Computed values

At the r2SCAN level, LaZrOSe2 (C2/m) shows a spin polarisation at the Fermi level of -4 %.